First-principles data

In₃AsSe₃ (Cm, no. 8) | r²SCAN + spin-orbit coupling (remark: The undoped crystal's own electrons and holes change the coefficient by 10 μV/K or more up to 10¹⁸ per cm³ at 600 K and up to 10¹⁹ at 900 K, and the second set's often at heavier doping and lower temperature too. Those values, of which some even have their sign reversed, hang on the gap, and on giving electrons and holes the same relaxation time. r2SCAN usually makes a gap too narrow. HSE06 gives these bands a gap of 0.91 eV) | zero-doping Seebeck coefficient at 300 K in the third most conductive principal direction: -738 μV/K | zero-doping Seebeck coefficient at 600 K in the third most conductive principal direction: -380 μV/K | zero-doping Seebeck coefficient at 900 K in the third most conductive principal direction: -274 μV/K
BaCaCo₂F₈ (P-1, no. 2) | r²SCAN+U | net magnetic moment μ: 0.00 Bohr magnetons per atom
R-3m PtCoO₂(01-12) grown on I4₁/a CaWO₄(112) | r²SCAN+rVV10 (remark: this method failed a lab check: work of separation) | interfacial work of separation: 0.827 J/m^2
SrMgCrF7 (P21/c) | HSE06 hybrid DFT (remark: without scattering by spins) | HSE06 lattice thermal conductivity in the a direction at 300 K from the phonon BTE: 1.00 W/m-K | κ_lat along the b axis at 300 K from the phonon Boltzmann equation in HSE06: 1.21 W/m-K | lattice thermal cond. κ_latt ∥ c (T = 300 K, HSE06, Boltzmann eq.): 1.39 W/m-K | mean lattice contribution to the thermal conductivity at 300 K with all elements monoisotopic (Boltzmann equation, HSE06): 1.21 W/m-K | largest principal value of the lattice thermal conductivity tensor at 300 K (HSE06, phonon BTE): 1.41 W/m-K
MoAg₄ (I4/m, no. 87) | MACE-MPA-0 (machine-learned potential) | bulk modulus B: 101 GPa
EuCu (Pm-3m, no. 221) | r2SCAN meta-GGA | Eu 5d electron count per atom (filled states): 1.8 | band center ε_5d − E_F of occupied Eu states: -2.10 eV | Eu 4f electron count per atom (filled states): 6.8 | band center ε_4f − E_F of occupied Eu states: -0.47 eV | Cu 3d electron count per atom (filled states): 9.7 | band center ε_3d − E_F of occupied Cu states: -2.94 eV
Rb2KInBr4 (P2/m), -1% uniaxial strain along [001] | GGA-PBEsol | E_strain: 0.148 meV atom⁻¹ | σ_uniaxial (tensile > 0): -0.126 GPa
YAl₂ (Fd-3m, no. 227), (110) slab, top layer half a plane of Al, then YAl | r2SCAN meta-GGA | out-of-plane displacement of outer aluminum atoms (positive away from the slab centre): -0.19 angstrom
Ca₂PtAs₂ (C2/m, no. 12) | r2SCAN meta-GGA | maximum ρλ over the transport axes: 58.7 ×10⁻¹⁶ Ω m²
non-crystalline SiAsSbSe (atomic ratio Si:As:Sb:Se = 27:7:8:58) | r2SCAN meta-GGA (remark: a learned potential made the glass) | static relative permittivity: 8.002
Pb2NiPuO8 (Cmmm) | r²SCAN+U | splitting between the top valence band and the next same-spin band: 0.66 eV
half-Heusler LuPtSb | r2SCAN meta-GGA | average frequency weighted by the Lu partial VDOS: 118 cm⁻¹ | average frequency weighted by the Pt partial VDOS: 100 cm⁻¹ | average frequency weighted by the Sb partial VDOS: 138 cm⁻¹
Tl₅PSe₄Br₂ (Amm2, no. 38) | r²SCAN+rVV10 | V_zz(P): -0.098 ×10²¹ V/m² | η_Q(P): 0.06 | V_zz(Br): -6.20 ×10²¹ V/m² | η_Q(Br): 0.05 | Br quadrupolar coupling constant C_Q (absolute value): 46.3 MHz | highest Br NQR frequency: 23.2 MHz
MgSc₂S₃ (P-3m1, no. 164) | r2SCAN meta-GGA | ω_p: 3.16 eV | rms electron group velocity at E_F: 4.14 ×10⁵ m/s | product of resistivity and mean free path: 24.1 ×10⁻¹⁶ Ω m² | lowest Drude plasma frequency: 1.02 eV | largest principal plasma frequency: 3.80 eV | resistivity × MFP along the best axis: 16.6 ×10⁻¹⁶ Ω m²
NiCu (Pm-3m, no. 221) | MS-B86bl | DOS within ~0.2 eV of E_F: 1.442 states/eV per atom | Fermi-surface average of v_F: 2.024 10⁵ m/s | spin polarization P close to the Fermi level: -58.81 % | largest single-site spin moment (m_max): 0.228 μB
Zr₁₂Tl₃Sn (Im-3m, no. 229) | r2SCAN meta-GGA | E_form: -0.22 eV/atom
P63/mmc MoTe2(0001) on P-3m1 Ge2As2Te5(0001) | r²SCAN+rVV10 | interfacial work of separation: 0.28 J/m^2 | smallest cross-interface atomic separation: 3.80 angstrom | interface dipole: -0.02 eV
VW₂Mo (Immm, no. 71) | r2SCAN meta-GGA | V_zz(Mo): -2.50 ×10²¹ V/m² | η_Q(Mo): 0.66 | Mo quadrupolar coupling constant C_Q (absolute value): 1.33 MHz | highest Mo NQR frequency: 0.372 MHz
DyPd₂Si₂ (I4/mmm, no. 139), (101) slab, top layer half a plane of Dy, then Pd | r2SCAN meta-GGA | E_surf: 1.67 J/m^2
ReNi₇ (P-6m2, no. 187) | r2SCAN meta-GGA | spectral reflectance at 589 nm: 69.46 % | RI at 589 nm: 3.366 | Im(ñ) at 589 nm: 5.002 | RI at 193 nm: 1.508 | Im(ñ) at 193 nm: 1.661
PdPtNi₂GeTi (P4mm, no. 99) | r2SCAN meta-GGA | formation energy referenced to the P4mm phases of Pd₂Ni₂GeTi and Pt₂Ni₂GeTi: 26.62 meV atom⁻¹
BeMg₃Te₄ (Cm, no. 8) | GGA-PBEsol | lowest Γ-point phonon frequency excluding acoustic modes (imaginary reported as negative): 37.07 cm⁻¹ | average electronic part of the relative permittivity: 6.154 | directionally averaged long-wavelength refractive index: 2.481
Li2AlInSe4 (I-4) | r2SCAN meta-GGA | harmonic mean of the directional hole effective masses: 0.659 mₑ
KAg₂PrI₆ (C2, no. 5) | r²SCAN+rVV10 | E_form: -1.06 eV/atom